{"formula": "Au1 Se2 Y1", "sg": "Pc", "xc": "r²SCAN", "ΔE_hull [meV atom⁻¹]": 104, "atomisation energy per atom [eV/atom]": 4.45, "ρ [g/cm3]": 7.80, "heat of formation with spin-orbit effects included [eV/atom]": -1.297}
{"formula": "SrW0.35Mo0.65O4", "sg": "I41/a", "case": "random alloy", "xc": "r²SCAN", "formation enthalpy [eV/atom]": -2.81}
{"formula": "Be2 F3 I1", "sg": "Cm", "xc": "rVV10", "computed Eg^dir [eV]": 4.433}
{"formula": "Pd2 Sc7 Se1 Te1", "sg": "Imm2", "xc": "r²SCAN", "Fermi-level density of states g(EF) in the presence of SOC [per eV per atom]": 0.84}
{"formula": "Mg3Cd3S4Se2", "sg": "P3m1", "xc": "M08-HX", "computed band-gap energy [eV]": 4.53}
{"formula": "Sn5Te6", "sg": "R-3m", "xc": "r2SCAN+rVV10", "real part of the dielectric constant at a wavelength of 633 nm": 18, "imaginary part of the dielectric function at 633 nm": 43}
{"formula": "Bi2 Mg1 Na1 Te6 Y6", "sg": "P3m1", "xc": "r²SCAN", "electrical resistivity at 300 K [μΩ-cm]": 70.2}
{"formula": "NbOI3", "sg": "C2", "xc": "r²SCAN", "refractive index for polarisation parallel to the b-axis": 2.470, "refractive index n for polarisation along θ = 57° from z, φ = 0° from x": 2.577, "refractive index n for polarisation along θ = 33° from z, φ = 180° from x": 2.600}